Calculated properties

r2SCAN+rVV10 run on K2In2Sb2O in C2/m finished: mean electron effective mass = 0.26 m_e